Crystal & Space group & Case & Functional & Remark & Result \\
\hline
BaCa₂S₃ & #164 & free holes & HSE06 + spin-orbit coupling & - & (S²σ/τ)_max at T = 900 K 40 ×10¹⁰ W/(m K² s) \\
vacancy-ordered double perovskite Cs2TeBr6 & Fm-3m & holes & r2SCAN + spin-orbit coupling & - & (S²σ/τ)_max at T = 300 K 20 ×10¹⁰ W/(m K² s); (S²σ/τ)_max at T = 600 K 26 ×10¹⁰ W/(m K² s); (S²σ/τ)_max at T = 900 K 28 ×10¹⁰ W/(m K² s) \\
AgZnPS₄ & #82 & free holes & HSE06 + spin-orbit coupling & - & (S²σ/τ)_max at T = 300 K 13 ×10¹⁰ W/(m K² s); (S²σ/τ)_max at T = 600 K 34 ×10¹⁰ W/(m K² s); (S²σ/τ)_max at T = 900 K 46 ×10¹⁰ W/(m K² s) \\
ZnInGaTeS3 & P1 & electrons & r2SCAN + spin-orbit coupling & - & maximum S²σ/τ at 300 K for abs(S) ≥ 100 μV/K 1.9 ×10¹⁰ W/(m K² s); maximum S²σ/τ at 600 K for abs(S) ≥ 100 μV/K 6.8 ×10¹⁰ W/(m K² s); maximum S²σ/τ at 900 K for abs(S) ≥ 100 μV/K 18 ×10¹⁰ W/(m K² s) \\
La₂ReO₅ & #87 & CB electrons & r2SCAN + spin-orbit coupling & The undoped crystal's own electrons and holes change the coefficient by 10 μV/K or more up to 10¹⁹ per cm³ at 900 K, and the second set's often at heavier doping and lower temperature too. Those values, of which some even have their sign reversed, hang on the gap, and on giving electrons and holes the same relaxation time. r2SCAN usually makes a gap too narrow. HSE06 gives these bands a gap of 1.98 eV & (S²σ/τ)_max at T = 300 K 8.4 ×10¹⁰ W/(m K² s); (S²σ/τ)_max at T = 600 K 7.2 ×10¹⁰ W/(m K² s); (S²σ/τ)_max at T = 900 K 7.6 ×10¹⁰ W/(m K² s) \\
Ba2CdUO6 & Fm-3m & holes & HSE06 + spin-orbit coupling & - & (S²σ/τ)_max at T = 300 K 19 ×10¹⁰ W/(m K² s); (S²σ/τ)_max at T = 600 K 45 ×10¹⁰ W/(m K² s); (S²σ/τ)_max at T = 900 K 58 ×10¹⁰ W/(m K² s) \\
Pb₃Ga₃Ge₂SbO₁₄ & #150 & free holes & r2SCAN + spin-orbit coupling & - & (S²σ/τ)_max at T = 300 K 6.9 ×10¹⁰ W/(m K² s); (S²σ/τ)_max at T = 600 K 9.0 ×10¹⁰ W/(m K² s); (S²σ/τ)_max at T = 900 K 9.2 ×10¹⁰ W/(m K² s) \\
Cu₆TaNbS₈ & #115 & CB electrons & HSE06 + spin-orbit coupling & - & (S²σ/τ)_max at T = 300 K 11 ×10¹⁰ W/(m K² s); (S²σ/τ)_max at T = 600 K 25 ×10¹⁰ W/(m K² s); (S²σ/τ)_max at T = 900 K 29 ×10¹⁰ W/(m K² s) \\
double perovskite strontium yttrium tantalate & - & CB electrons & r2SCAN + spin-orbit coupling & - & (S²σ/τ)_max at T = 300 K 16 ×10¹⁰ W/(m K² s); (S²σ/τ)_max at T = 600 K 43 ×10¹⁰ W/(m K² s); (S²σ/τ)_max at T = 900 K 66 ×10¹⁰ W/(m K² s) \\
Ga₂Te₂Se & #9 & free holes & HSE06 + spin-orbit coupling & - & (S²σ/τ)_max at T = 300 K 4.5 ×10¹⁰ W/(m K² s); (S²σ/τ)_max at T = 600 K 15 ×10¹⁰ W/(m K² s); (S²σ/τ)_max at T = 900 K 25 ×10¹⁰ W/(m K² s) \\
Cu2InGaTe2Se2 & C2 & electrons & r2SCAN + spin-orbit coupling & The undoped crystal's own electrons and holes change the coefficient by 10 μV/K or more up to 10¹⁸ per cm³ at 600 K and up to 10¹⁹ at 900 K, and the second set's often at heavier doping and lower temperature too. Those values hang on the gap, and on giving electrons and holes the same relaxation time. r2SCAN usually makes a gap too narrow. HSE06 gives these bands a gap of 0.84 eV & maximum S²σ/τ at 300 K for abs(S) ≥ 100 μV/K 0.84 ×10¹⁰ W/(m K² s); maximum S²σ/τ at 600 K for abs(S) ≥ 100 μV/K 2.7 ×10¹⁰ W/(m K² s) \\
SrZn₂N₂ & #164 & CB electrons & r2SCAN + spin-orbit coupling & - & (S²σ/τ)_max at T = 300 K 1.4 ×10¹⁰ W/(m K² s); (S²σ/τ)_max at T = 600 K 3.9 ×10¹⁰ W/(m K² s); (S²σ/τ)_max at T = 900 K 7.1 ×10¹⁰ W/(m K² s) \\